Simulation summary

Q: What does r²SCAN give for K4P2O7 [Amm2]?
A: The unit cell volume (Z = 2) is 453.2 Å³ and the volume per atom is 17.43 Å³.

Q: What does r²SCAN+rVV10 give for Rh$_{2}$Ru$_{2}$Te$_{3}$I$_{2}$ [R3m, no. 160]?
A: The unit cell volume (hexagonal axes, Z = 3) is 615.1 Å³.

Task: estimate the HSE06 result for B19 TiPd.
Answer: unit cell volume 62.20 Å³ and number of formula units Z 2

Q: What does r²SCAN give for Ta$_{2}$Pt$_{9}$Zn [P4/mmm, no. 123]?
A: The unit cell volume is 184.6 Å³ and the number of formula units Z is 1.

Task: estimate the GGA-PBEsol result for Sc$_{2}$InGaO$_{6}$ [Cm, no. 8].
Answer: unit cell volume 251.7 Å³, number of formula units Z 2 and volume per atom 12.58 Å³

Task: estimate the PET-OMat-S (machine-learned potential) result for InGaCdO$_{4}$ [Imma, no. 74].
Answer: unit cell volume (28 atoms) 369.8 Å³ and volume per atom 13.21 Å³

Task: estimate the r²SCAN+rVV10 result for CuF$_{2}$ [Pnnm, no. 58].
Answer: unit cell volume 70.20 Å³ and number of atoms in the cell 6

Q: What does r²SCAN give for Rb$_{2}$K$_{2}$PuO$_{6}$ [C2/m, no. 12]?
A: The unit cell volume (Z = 2) is 444.4 Å³.

Q: What does HSE06+D3(BJ) give for Te$_{5}$Se$_{3}$O$_{16}$ [Pm, no. 6] (remark: doubtful: the cell isn't fully relaxed)?
A: The unit cell volume is 360.1 Å³, the number of atoms in the cell is 24 and the volume per atom is 15.00 Å³.

Q: What does r²SCAN give for HfRu$_{2}$PdIn$_{2}$ [P4/mmm, no. 123]?
A: The unit cell volume (Z = 1) is 101.2 Å³ and the volume per atom is 16.86 Å³.

Q: What does r²SCAN0 give for KYCl$_{4}$ [P2/c, no. 13]?
A: The unit cell volume is 385.4 Å³ and the number of atoms in the cell is 12.

Task: estimate the PET-OMat-S (machine-learned potential) result for Sc$_{2}$AlSb$_{3}$ [P$\bar{6}$m2, no. 187].
Answer: unit cell volume 152.8 Å³ and number of formula units Z 1

Task: estimate the r²SCAN result for Ca$_{2}$Cu$_{3}$AgSn$_{4}$ [P$\bar{4}$m2, no. 115].
Answer: unit cell volume 218.0 Å³ and number of atoms in the cell 10

Q: What does r²SCAN give for Hf$_{2}$Zr$_{3}$In$_{3}$ [P6$_{3}$/mcm, no. 193]?
A: The unit cell volume is 363.8 Å³, the number of formula units Z is 2 and the volume per atom is 22.74 Å³.

Task: estimate the PET-OMat-S (machine-learned potential) result for Ni$_{4}$AuAl$_{3}$ [P4/mmm, no. 123].
Answer: unit cell volume 100.5 Å³ and number of formula units Z 1

Q: What does HSE06 give for RhPb [P6/mmm, no. 191]?
A: The unit cell volume is 124.0 Å³, the number of atoms in the cell is 6 and the volume per atom is 20.67 Å³.

Q: What does HSE06 give for ScBiSe$_{3}$ [P2$_{1}$/m, no. 11]?
A: The unit cell volume (Z = 2) is 287.5 Å³.

Q: What does r²SCAN give for In$_{4}$N$_{2}$PAs [P3m1, no. 156]?
A: The unit cell volume is 166.7 Å³ and the number of atoms in the cell is 8.

Q: What does r²SCAN+U give for Gd$_{4}$MgMnCr$_{2}$O$_{12}$ [P$\bar{1}$, no. 2]?
A: The unit cell volume is 223.4 Å³ and the number of atoms in the cell is 20.

Q: What does GGA-PBE give for NbN [Fm-3m]?
A: The unit cell volume (Z = 4) is 86.50 Å³.

Task: estimate the r²SCAN result for NbAlN$_{2}$ [I4$_{1}$/amd, no. 141].
Answer: unit cell volume (Z = 4) 155.2 Å³ and volume per atom 9.701 Å³

Task: estimate the GGA-PBEsol result for La$_{3}$Sn$_{7}$ [Cmmm, no. 65].
Answer: unit cell volume (20 atoms) 548.0 Å³

Q: What does HISS+SOC give for Hf$_{4}$PdAg [Cmmm, no. 65]?
A: The unit cell volume is 240.8 Å³ and the number of formula units Z is 2.

Q: What does r²SCAN give for K$_{2}$SiB$_{6}$As [R$\bar{3}$m, no. 166]?
A: The unit cell volume (hexagonal axes, Z = 6) is 973.2 Å³.